Hf2CrIr (Fm-3m) was studied in r2SCAN meta-GGA, where its ε$_{2}$^inter(3 eV) equals 17 and its ε$_{2}$^inter(5 eV) equals 9.5.
La$_{2}$PdGa$_{3}$Ge$_{4}$ (P-4m2) was studied in r2SCAN meta-GGA, where its ε$_{2}$^inter(3 eV) equals 16 and its ε$_{2}$^inter(5 eV) equals 8.1.
YScAgAu (F-43m) was studied in r2SCAN meta-GGA, where its ε$_{2}$^inter(3 eV) equals 5.0 and its ε$_{2}$^inter(5 eV) equals 6.4.
Within r2SCAN meta-GGA, ordered Sr$_{0.75}$Ca$_{0.25}$ (Pm-3m) is found to have an ε$_{2}$^inter(3 eV) of 2.2 and an ε$_{2}$^inter(5 eV) of 1.6.
Within r2SCAN meta-GGA, Ca$_{2}$MgAg$_{2}$ (P4/mbm) is found to have an ε$_{2}$^inter(0.5 eV) of 59, an ε$_{2}$^inter(0.75 eV) of 45, an ε$_{2}$^inter(1 eV) of 38, an ε$_{2}$^inter(1.25 eV) of 20, an ε$_{2}$^inter(1.5 eV) of 12 and an ε$_{2}$^inter(2 eV) of 5.4.
Within r2SCAN meta-GGA, Ag$_{3}$AuZn$_{2}$ (C2/m) is found to have an ε$_{2}$^inter(3 eV) of 4.2 and an ε$_{2}$^inter(5 eV) of 3.9.
Sr$_{3}$MgIr$_{8}$ (R3m) was studied in r2SCAN meta-GGA, where its ε$_{2}$^inter(0.5 eV) equals 67, its ε$_{2}$^inter(0.75 eV) equals 57, its ε$_{2}$^inter(1 eV) equals 53, its ε$_{2}$^inter(1.25 eV) equals 53, its ε$_{2}$^inter(1.5 eV) equals 60 and its ε$_{2}$^inter(2 eV) equals 31.
Within r2SCAN meta-GGA, TiCrMn (Imma) is found to have an ε$_{2}$^inter(0.5 eV) of 41, an ε$_{2}$^inter(0.75 eV) of 40, an ε$_{2}$^inter(1 eV) of 45, an ε$_{2}$^inter(1.25 eV) of 44, an ε$_{2}$^inter(1.5 eV) of 41 and an ε$_{2}$^inter(2 eV) of 37.
CaLaCuSi$_{3}$ (Fmmm) was studied in r2SCAN meta-GGA, where its ε$_{2}$^inter(0.5 eV) equals 18, its ε$_{2}$^inter(0.75 eV) equals 18, its ε$_{2}$^inter(1 eV) equals 15, its ε$_{2}$^inter(1.25 eV) equals 14, its ε$_{2}$^inter(1.5 eV) equals 17 and its ε$_{2}$^inter(2 eV) equals 17.
Within r2SCAN meta-GGA, Ca$_{2}$Ni$_{3}$RhGa$_{4}$ (P-4m2) is found to have an ε$_{2}$^inter(0.5 eV) of 103, an ε$_{2}$^inter(0.75 eV) of 62, an ε$_{2}$^inter(1 eV) of 38, an ε$_{2}$^inter(1.25 eV) of 30, an ε$_{2}$^inter(1.5 eV) of 24 and an ε$_{2}$^inter(2 eV) of 15.
Within r2SCAN meta-GGA, Mg$_{3}$Cu$_{5}$ (P4/mmm) is found to have an ε$_{2}$^inter(3 eV) of 5.6 and an ε$_{2}$^inter(5 eV) of 3.9.
Within r2SCAN meta-GGA, TiW$_{4}$Cr (C2/m) is found to have an ε$_{2}$^inter(3 eV) of 21 and an ε$_{2}$^inter(5 eV) of 21.
Sr2Pt4GeSb3 (P-4m2) was studied in r2SCAN meta-GGA, where its ε$_{2}$^inter(0.5 eV) equals 57, its ε$_{2}$^inter(0.75 eV) equals 36, its ε$_{2}$^inter(1 eV) equals 26, its ε$_{2}$^inter(1.25 eV) equals 20, its ε$_{2}$^inter(1.5 eV) equals 17 and its ε$_{2}$^inter(2 eV) equals 12.
Within r2SCAN meta-GGA, Sr$_{3}$Pd$_{4}$Ge$_{4}$ (I-43m) is found to have an ε$_{2}$^inter(3 eV) of 8.2 and an ε$_{2}$^inter(5 eV) of 6.3.
Y6Ir2Ge (Immm) was studied in r2SCAN meta-GGA, where its ε$_{2}$^inter(3 eV) equals 13 and its ε$_{2}$^inter(5 eV) equals 7.2.
BaSrAgSn (F-43m) was studied in r2SCAN meta-GGA, where its ε$_{2}$^inter(3 eV) equals 7.5 and its ε$_{2}$^inter(5 eV) equals 5.6.
La$_{4}$Te$_{7}$ (P-42m) was studied in r2SCAN+rVV10, where its ε$_{2}$^inter(0.5 eV) equals 3.9, its ε$_{2}$^inter(0.75 eV) equals 1.1, its ε$_{2}$^inter(1 eV) equals 0.63, its ε$_{2}$^inter(1.25 eV) equals 0.64, its ε$_{2}$^inter(1.5 eV) equals 0.95 and its ε$_{2}$^inter(2 eV) equals 2.7.
Within r2SCAN meta-GGA, Sr$_{6}$Ag$_{2}$Ga (Fmmm) is found to have an ε$_{2}$^inter(0.5 eV) of 87, an ε$_{2}$^inter(0.75 eV) of 36, an ε$_{2}$^inter(1 eV) of 21, an ε$_{2}$^inter(1.25 eV) of 18, an ε$_{2}$^inter(1.5 eV) of 15 and an ε$_{2}$^inter(2 eV) of 7.5.
Within r2SCAN meta-GGA, V$_{2}$CuGa (Pmmm) is found to have an ε$_{2}$^inter(3 eV) of 19 and an ε$_{2}$^inter(5 eV) of 9.4.
Within r2SCAN meta-GGA, Ba3Sr (P4/mmm) is found to have an ε$_{2}$^inter(3 eV) of 2.8 and an ε$_{2}$^inter(5 eV) of 1.5.
Within r2SCAN meta-GGA, LaCuZn (Pmma) is found to have an ε$_{2}$^inter(0.5 eV) of 97, an ε$_{2}$^inter(0.75 eV) of 64, an ε$_{2}$^inter(1 eV) of 52, an ε$_{2}$^inter(1.25 eV) of 30, an ε$_{2}$^inter(1.5 eV) of 26 and an ε$_{2}$^inter(2 eV) of 10.
Within r2SCAN meta-GGA, Sr3Au4Zn2In2 (P-3m1) is found to have an ε$_{2}$^inter(3 eV) of 10 and an ε$_{2}$^inter(5 eV) of 4.7.
Within r2SCAN meta-GGA, Sc2NbAlB8 (P6/mmm) is found to have an ε$_{2}$^inter(0.5 eV) of 22, an ε$_{2}$^inter(0.75 eV) of 20, an ε$_{2}$^inter(1 eV) of 22, an ε$_{2}$^inter(1.25 eV) of 23, an ε$_{2}$^inter(1.5 eV) of 21 and an ε$_{2}$^inter(2 eV) of 27.
Ca$_{2}$Ni$_{3}$Rh (R-3m) was studied in r2SCAN meta-GGA, where its ε$_{2}$^inter(3 eV) equals 9.5 and its ε$_{2}$^inter(5 eV) equals 6.7.